Within r²SCAN, double perovskite Ba2MgWO6 in Fm-3m (for T = 600 K) is found to have a phonon frequency below which 50% of the heat is carried of 73 cm-1 and a phonon frequency below which 90% of the heat is carried of 327 cm-1.
A sheet of Bi2Sb2S3Se3 in Pmc21 (1 layer) was studied in r2SCAN+D3(BJ)+SOC, where its cleavage energy equals 0.51 J m-2.
ScPd7As2 in I4/mmm was studied in r²SCAN, where its unscreened Drude ħω_p equals 4.02 eV, its lowest bare plasma energy over all polarisations equals 3.89 eV, its localized surface plasmon resonance quality factor −ε_1/ε_2 at 633 nm equals 0.02, its opaque-surface solar absorptance α_sol equals 44 %, its daylight transmission at 10 nm thickness equals 21 % and its width of the hyperbolic region equals 0.00 eV.
Within r²SCAN, GdFe2B2 in I4/mmm is found to have a reflectance dip wavelength of 510 nm and a dip reflectivity R_dip of 43 %.
GaAsSeS3 in P1 (for T = 600 K) was studied in r2SCAN+rVV10, where its third- to second-order force ratio F_3/F_2 in percent at classical thermal displacements equals 24, its four-phonon scattering as a percentage of all scattering of heat-carrying phonons equals 21 and its percentage of κ_lat carried by phonon coherences equals 5.
Ca2MgI6 in P-31m was studied in r2SCAN shifted to the HSE06 gap + SOC, where its zero-frequency electronic refractive index equals 1.98, its electronic dielectric constant equals 3.91, its n(589 nm) equals 2.04, its static electronic birefringence equals 0.030, its birefringence value (Δn) at λ = 589 nm equals 0.036 and its reciprocal dispersive power equals 22.
C15H10BrFO3S in P-1 was studied in r2SCAN + SOC, where its valence-band spin splitting equals 0.00 meV, its coefficient α of the SOC-induced valence-band spin splitting equals 0.00 eV Å, its energy separation of the spin-split conduction bands equals 0.00 meV and its spin-splitting coefficient α_CB equals 0.00 eV Å.
Within r2SCAN+U and HSE06, Sr3LaMnCrO8 in Amm2 (remark: signs depend on the cell's orientation) is found to have a piezoelectric strain coefficient d15 of 2.7 pC/N, a piezoelectric strain coefficient d24 of 2.2 pC/N, a piezoelectric strain coefficient d31 of 0.7 pC/N, a piezoelectric strain coefficient d32 of 0.4 pC/N and a piezoelectric strain coefficient d33 of -1.7 pC/N.
MgCrSn4 in I4/mcm was studied in r²SCAN, where its computed energy gap including spin-orbit interaction equals 0.00 eV.
Within r²SCAN, Ca2Pt3Si in R-3m is found to have a ħΩ_p of 5.0 eV, an rms electron speed at E_F of 0.62 ×10⁶ m/s, a density of states at the Fermi level for both spins of 0.44 per eV per atom, an electron-phonon coupling strength of 0.47, a transport e-ph coupling strength (λ_tr) of 0.51 and an energy below which phonons contribute 50% of the transport coupling constant λ_tr of 15 meV.
Within r²SCAN, Na5Nd4Si4O16F in I-4 is found to have a number of electrons in occupied 5d states per Nd atom of 1.2, a band center ε_5d − E_VBM of occupied Nd states of -2.59 eV, a number of electrons in occupied 3p states per Si atom of 0.9, a band center ε_3p − E_VBM of occupied Si states of -3.44 eV, a number of electrons in occupied 2p states per O atom of 5.1 and a band center ε_2p − E_VBM of occupied O states of -1.85 eV.
HgMn3O7 in R-3 was studied in r2SCAN+U, where its energy above hull (E_hull) equals 24 meV/atom, its density equals 5.90 g/cm3 and its formation energy with SOC equals -1.566 eV/atom.